[r²SCAN] zinc indate (space group Pnma): number of 3d electrons per zinc atom in filled states = 9.9, occupied Zn 3d band centre relative to the VBM = -5.05 eV, number of 5s electrons per indium atom in filled states = 0.6, occupied In 5s band centre relative to the VBM = -5.02 eV, number of 5p electrons per indium atom in filled states = 0.7, occupied In 5p band centre relative to the VBM = -3.30 eV
[r2SCAN+rVV10] L21 Co2FeAl (100) deposited on rock-salt MgO (100) (remark: this method failed a lab check: work of separation): W_sep = 2.13 J m⁻²
[r²SCAN] CaCrH5 (space group Pnma): hole effective mass along a = 1.1 mₑ, c-axis hole mass m_h,c = 1.5 mₑ, hole effective mass along [010] = 3.6 mₑ
[r2SCAN+U] Ruddlesden-Popper BaGd2Mn2O7 (space group P42/mnm): average atomic basin volume of barium from Bader analysis = 21.0 Å^3, average atomic basin volume of gadolinium from Bader analysis = 14.5 Å^3, average atomic basin volume of manganese from Bader analysis = 7.7 Å^3, average atomic basin volume of oxygen from Bader analysis = 12.7 Å^3